When F incorporated on the O sublattice (FO) in Bi₂(SeO₃)₂(SeO₄) in C2/c, No. 15 (site (0.21, 0.4, 0.02), multiplicity 8, Wyckoff letter f) is calculated with r2SCAN with HSE06 band edges, the (+/0) defect level above the top of the valence band is 2.33 eV, the (+/0) defect level below the bottom of the conduction band is 2.66 eV, the (0/-) defect level above the top of the valence band is 3.04 eV and the (0/-) defect level below the bottom of the conduction band is 1.95 eV.

We ran r2SCAN with HSE06 band edges on Si incorporated on the As sublattice (SiAs) in tilasite (CaMg(AsO₄)F) (remark: further charges may be stable) and found that its (0/-) defect level above the top of the valence band is 1.56 eV and its (0/-) defect level below the bottom of the conduction band is 4.76 eV.

We ran HSE06 on an O interstitial (Oᵢ) in MgGa₄O₇ in C2/c, No. 15 and found that its (-/2-) defect level above the top of the valence band is 3.07 eV and its (-/2-) defect level below the bottom of the conduction band is 1.43 eV.

When Zr incorporated on the Y sublattice (ZrY) in Y₃AlO₆ in Cmc2₁, No. 36 (crystallographic site 4a located at 0, 0.1, 0) is calculated with HSE06 (remark: further charges may be stable), the (+/0) defect level above the top of the valence band is 5.32 eV, the (+/0) defect level below the bottom of the conduction band is 0.75 eV, the (0/2-) defect level above the top of the valence band is 5.76 eV, the (0/2-) defect level below the bottom of the conduction band is 0.32 eV, the (2-/3-) defect level above the top of the valence band is 5.97 eV and the (2-/3-) defect level below the bottom of the conduction band is 0.10 eV.

When a Se vacancy (VSe) in Ag₂Al₂TeSe₃ in C2, No. 5 (4c position, (x, y, z) = (0.25, 0.27, 0.71)) is calculated with HSE06, the (2+/0) defect level above the top of the valence band is 0.65 eV, the (2+/0) defect level below the bottom of the conduction band is 1.55 eV, the (0/-) defect level above the top of the valence band is 1.82 eV and the (0/-) defect level below the bottom of the conduction band is 0.37 eV.

We ran HSE06 on B vacancy in LiBO2 in I-42d and found that its (3+/2+) defect level above the top of the valence band is 0.98 eV, its (3+/2+) defect level below the bottom of the conduction band is 8.23 eV, its (2+/+) defect level above the top of the valence band is 1.40 eV and its (2+/+) defect level below the bottom of the conduction band is 7.82 eV.

When C on Si's site in amorphous HfSiO4 (mean over sites) is calculated with r2SCAN (remark: the same calculation in HSE06 failed its lab check; a learned potential made the glass), the (+/0) defect level above the top of the valence band is 0.08 eV, the (0/-) defect level above the top of the valence band is 4.14 eV, the (-/2-) defect level above the top of the valence band is 3.13 eV and the (0/2-) defect level above the top of the valence band is 3.64 eV.

When Mg incorporated on the Ga sublattice (MgGa) in Ga₃O₃(PO₄) in R3m, No. 160 is calculated with HSE06 (remark: further charges may be stable), the (0/-) defect level above the top of the valence band is 1.14 eV and the (0/-) defect level below the bottom of the conduction band is 4.29 eV.

When Mn incorporated on the Ga sublattice (MnGa) in Lu₅GaS₉ in P1̄, No. 2 is calculated with r2SCAN with HSE06 band edges, the (+/0) defect level above the top of the valence band is 0.48 eV, the (+/0) defect level below the bottom of the conduction band is 2.27 eV, the (0/-) defect level above the top of the valence band is 1.10 eV and the (0/-) defect level below the bottom of the conduction band is 1.66 eV.

When Eu incorporated on the Y sublattice (EuY) in alpha-YSF is calculated with r2SCAN with HSE06 band edges, the (0/-) defect level above the top of the valence band is 1.53 eV and the (0/-) defect level below the bottom of the conduction band is 0.75 eV.

When Al incorporated on the Sb sublattice (AlSb) in Sb₂Te₃ in C2/m, No. 12 (atomic position 4i: 0.24, 0, 0.68) is calculated with r2SCAN+rVV10 with HSE06 band edges (remark: further charges may be stable), the (0/2-) defect level above the top of the valence band is 0.15 eV and the (0/2-) defect level below the bottom of the conduction band is 0.37 eV.

When a monovacancy (VC) in cubic diamond (C) is calculated with HSE06, the (-/2-) defect level above the top of the valence band is 4.79 eV and the (-/2-) defect level below the bottom of the conduction band is 0.52 eV.

We ran HSE06 on Nb on Hf's site next to a vacancy of O in monoclinic HfO2 in P21/c and found that its (3+/2+) defect level above the top of the valence band is 3.05 eV, its (3+/2+) defect level below the bottom of the conduction band is 2.64 eV, its (2+/+) defect level above the top of the valence band is 3.51 eV, its (2+/+) defect level below the bottom of the conduction band is 2.18 eV, its (+/0) defect level above the top of the valence band is 3.87 eV and its (+/0) defect level below the bottom of the conduction band is 1.81 eV.

We ran HSE06 on N incorporated on the C sublattice (NC) in antifluorite Be₂C and found that its (+/0) defect level above the top of the valence band is 1.89 eV and its (+/0) defect level below the bottom of the conduction band is 0.02 eV.

We ran HSE06 on Li incorporated on the Hg sublattice (LiHg) in AgHg₂AlTe₄ in I4̄2m, No. 121 and found that its (0/-) defect level above the top of the valence band is 0.02 eV and its (0/-) defect level below the bottom of the conduction band is 0.95 eV.

When an O interstitial (Oᵢ) in BaSO₄ in Pnma, No. 62 is calculated with r2SCAN with HSE06 band edges, the (-/2-) defect level above the top of the valence band is 4.39 eV and the (-/2-) defect level below the bottom of the conduction band is 3.73 eV.

We ran r2SCAN on In incorporated on the Zn sublattice adjacent to a Zn vacancy (InZn–VZn) in zincite (ZnO) and found that its (+/0) defect level above the top of the valence band is -0.18 eV and its (0/-) defect level above the top of the valence band is 0.27 eV.

We ran HSE06 on O vacancy in Ba2GaNbO6 in Fm-3m and found that its (2+/+) defect level above the top of the valence band is 3.32 eV, its (2+/+) defect level below the bottom of the conduction band is 1.49 eV, its (+/0) defect level above the top of the valence band is 3.40 eV, its (+/0) defect level below the bottom of the conduction band is 1.41 eV, its (0/-) defect level above the top of the valence band is 3.98 eV and its (0/-) defect level below the bottom of the conduction band is 0.83 eV.

We ran DD-RSH-CAM on P vacancy in K3Na2SnP3 in Cmce (site 16g at 0.16 0.22 0.6) (remark: further charges may be stable) and found that its (2+/+) defect level above the top of the valence band is 0.31 eV, its (2+/+) defect level below the bottom of the conduction band is 1.95 eV, its (+/0) defect level above the top of the valence band is 1.76 eV and its (+/0) defect level below the bottom of the conduction band is 0.50 eV.

When a Zn vacancy (VZn) in ZnGa₂Se₄ in P4̄2m, No. 111 is calculated with HSE06, the (-/2-) defect level above the top of the valence band is 1.28 eV and the (-/2-) defect level below the bottom of the conduction band is 0.89 eV.

When Si on the Mg site (SiMg) in CaMg₃SiN₄ in I4₁/a, No. 88 (site (0.03, 0.09, 0.56), multiplicity 16, Wyckoff letter f) is calculated with r2SCAN with HSE06 band edges (remark: further charges may be stable), the (2+/+) defect level above the top of the valence band is 3.20 eV, the (2+/+) defect level below the bottom of the conduction band is 0.50 eV, the (+/0) defect level above the top of the valence band is 3.49 eV and the (+/0) defect level below the bottom of the conduction band is 0.21 eV.

When a F vacancy (VF) in ZnSnF₆ in R3̄, No. 148 is calculated with r2SCAN with HSE06 band edges, the (+/0) defect level above the top of the valence band is 4.61 eV, the (+/0) defect level below the bottom of the conduction band is 1.75 eV, the (0/-) defect level above the top of the valence band is 4.91 eV and the (0/-) defect level below the bottom of the conduction band is 1.45 eV.

We ran HSE06 on Cl incorporated on the O sublattice (ClO) in MgSeO₃ in Pnma, No. 62 (Wyckoff position 8d at (0.18, 0.08, 0.36)) and found that its (+/0) defect level above the top of the valence band is 2.95 eV, its (+/0) defect level below the bottom of the conduction band is 2.66 eV, its (0/-) defect level above the top of the valence band is 4.09 eV and its (0/-) defect level below the bottom of the conduction band is 1.53 eV.

We ran DD-RSH-CAM on O incorporated on the N sublattice (ON) in alpha-Si₃N₄ (6c position, (x, y, z) = (0.0, 0.69, 0.04)) and found that its (+/-) defect level above the top of the valence band is 4.82 eV and its (+/-) defect level below the bottom of the conduction band is 2.48 eV.

We ran HSE06 on Hf incorporated on the Ge sublattice adjacent to N incorporated on the O sublattice (HfGe–NO) in alpha-quartz GeO₂ (remark: the host may rearrange around Hf_Ge–N_O(+2)) and found that its (2+/+) defect level above the top of the valence band is 1.67 eV and its (2+/+) defect level below the bottom of the conduction band is 3.79 eV.

When a Be interstitial (Beᵢ) in Hg₄BeSe₅ in I4̄, No. 82 is calculated with r2SCAN+rVV10 with HSE06 band edges (remark: further charges may be stable), the (2+/+) defect level above the top of the valence band is 0.61 eV, the (2+/+) defect level below the bottom of the conduction band is 0.01 eV, the (+/0) defect level above the top of the valence band is 0.62 eV and the (+/0) defect level below the bottom of the conduction band is 0.00 eV.

We ran HSE06 on Cd on Sc's site in CdSc2Se4 in Fd-3m and found that its (0/-) defect level above the top of the valence band is 0.04 eV and its (0/-) defect level below the bottom of the conduction band is 1.31 eV.

When Cl incorporated on the O sublattice (ClO) in Ca₁₁Al₁₄O₃₂ in C2, No. 5 (4c position, (x, y, z) = (0.22, 0.3, 0.63)) is calculated with HSE06, the (+/-) defect level above the top of the valence band is 4.18 eV and the (+/-) defect level below the bottom of the conduction band is 0.72 eV.

We ran HSE06 on the Li interstitial (Liᵢ) in cubic Zr₃N₄ and found that its (+/0) defect level above the top of the valence band is 1.56 eV and its (+/0) defect level below the bottom of the conduction band is 0.00 eV.

We ran DD-RSH-CAM on Zr on La's site in La2Zn2O5 in Pnma and found that its (+/-) defect level above the top of the valence band is 4.03 eV and its (+/-) defect level below the bottom of the conduction band is 0.69 eV.

When Sb incorporated on the Se sublattice (SbSe) in Rb₂Se₂ in P6̄2m, No. 189 (4h (1/3, 2/3, z) site with z = 0.2) is calculated with r2SCAN+rVV10 with HSE06 band edges, the (+/0) defect level above the top of the valence band is 0.68 eV and the (+/0) defect level below the bottom of the conduction band is 1.19 eV.

We ran DD-RSH-CAM on interstitial H in delafossite CuAlO2 in R-3m and found that its (+/0) defect level above the top of the valence band is 0.78 eV, its (+/0) defect level below the bottom of the conduction band is 3.56 eV, its (0/-) defect level above the top of the valence band is 3.19 eV and its (0/-) defect level below the bottom of the conduction band is 1.14 eV.